DFT results

Crystal	Space group	System	Functional	Valence band maximum below the vacuum level [eV]
Y(NO3)3(101) surface	P21/c, monoclinic	terminated by a half-occupied layer of O, with a half-occupied layer of N2O4, YO, a half-occupied layer of O and NO beneath, from the bulk band edges	r²SCAN+rVV10	8.39